Calculated properties

[OFR2] monoclinic GaVO₄ [C2/m], lattice fixed to that of GaNbO₄ (remark: doubtful): mean electron effective mass = 2.59 electron masses
[r²SCAN, without spin-orbit coupling, over all directions] PbSn3O8 [P3221]: mean electron effective mass = 0.35 electron masses
[r2SCAN meta-GGA] tetragonal SmBi₂O₄Cl [P4/mmm]: mean electron effective mass = 0.30 electron masses
[r²SCAN+rVV10] triclinic C₁₀H₁₁N₃O₄ [P1̄]: mean electron effective mass = 13.00 electron masses
[r²SCAN+rVV10] rhombohedral Lu₂BiPO₆ [R3m]: mean electron effective mass = 0.89 electron masses
[vdW-DF-C09] tetragonal ordered Cs₀.₅Rb₁.₅S [P4̄m2]: mean electron effective mass = 0.32 electron masses
[DFT (PBEsol)] orthorhombic BaMgC₄ [Cmmm]: mean electron effective mass = 0.53 electron masses
[HSE06 hybrid DFT] rhombohedral In₂Al₅As₄Sb₃ [R3m]: mean electron effective mass = 0.09 electron masses
[HSE12s] orthorhombic CoPS [Pmn2₁]: mean electron effective mass = 0.70 electron masses
[r2SCAN meta-GGA] monoclinic NaLi₂(NH)(NH₂) [Pm]: mean electron effective mass = 0.49 electron masses
[r2SCAN meta-GGA] hexachlorobenzene (C₆Cl₆): mean electron effective mass = 0.85 electron masses
[r²SCAN+rVV10] Ra3SeS2 [P-3m1]: mean electron effective mass = 0.45 electron masses